Simulation summary

- platinum nickel germanide Pt2NiGe (I4/mcm, No. 140), wavelength: 633, thickness: 10: PBE, from the optical spectrum plasma frequency of the Drude term 1.67 eV
- intermetallic NbMo2Ga (P4_2/mmc, No. 131): r2SCAN, from the optical spectrum plasma frequency of the Drude term 2.78 eV
- Ca3Pd2PtP3 (P-62m), wavelength: 865, thickness: 10: r2SCAN, from the optical spectrum plasma frequency of the Drude term 5.29 eV
- lead yttrium palladium oxide Pb2YPdO6 (Cmmm, No. 65): r2SCAN, from the optical spectrum plasma frequency of the Drude term 2.16 eV